crystal, space group, theory, result
monoclinic intermetallic La2Cd7In2Bi9, No. 8, r²SCAN, unit cell volume (Z = 2) 1349 Å³; volume per atom 33.73 Å³
hexagonal intermetallic HgBaBi, No. 187, PET-MAD-S 1.6 (machine-learned potential), unit cell volume (3 atoms) 108.5 Å³
trigonal silver bismuth cadmium selenide (AgBiCd2Se4), No. 156, r²SCAN, unit cell volume (Z = 1) 229.8 Å³
L12 LaPb3, Pm-3m, r²SCAN, unit cell volume 120.7 Å³; number of formula units Z 1
trigonal rubidium lithium sulfide (RbLiS2), No. 156, SevenNet-0+D3(BJ) (machine-learned potential), unit cell volume 414.5 Å³; number of formula units Z 4
L21 Cu2ZrAl, -, r²SCAN, unit cell volume (16 atoms) 238.7 Å³
CrP2Se6, R3, r2SCAN+rVV10, unit cell volume (hexagonal axes) 655.3 Å³; number of formula units Z 3
cubic BaTiO3, No. 221, GGA-PBEsol, unit cell volume (5 atoms) 63.15 Å³
monoclinic CsBaAs2P5, No. 11, r2SCAN+rVV10, unit cell volume (Z = 2) 564.5 Å³
rhombohedral manganese nickel arsenide (Mn2NiAs3), No. 167, r²SCAN, "unit cell volume (hexagonal axes, Z = 6) 582.8 Å³; volume per atom 16.19 Å³"
ZnTiO2Cl2, Pmm2, MACE-MPA-0+D3(BJ) (machine-learned potential), unit cell volume 103.8 Å³; number of atoms in the cell 6
Au2Te2Se, C2/m, r²SCAN, unit cell volume 237.5 Å³; number of atoms in the cell 10
orthorhombic zirconium platinum silicide (ZrPtSi4), No. 38, GGA-PBEsol, unit cell volume (12 atoms) 182.6 Å³
wurtzite AlSb, No. 186, GGA-PBE, unit cell volume 120.4 Å³; number of formula units Z 2; volume per atom 30.10 Å³
monoclinic intermetallic Fe3Pt8, No. 12, SevenNet-l3i5 (machine-learned potential), unit cell volume 320.7 Å³; number of atoms in the cell 22
rhombohedral indium gallium oxide (InGaO3), No. 155, RPBE, unit cell volume (hexagonal axes) 364.4 Å³; number of formula units Z 6